Calculated properties

Within MS-PBEl, Ba₃RuO₅ (Immm, No. 71) (remark: other calculations of this phase find no net moment) is found to have a net moment per formula unit of 1.18 μB.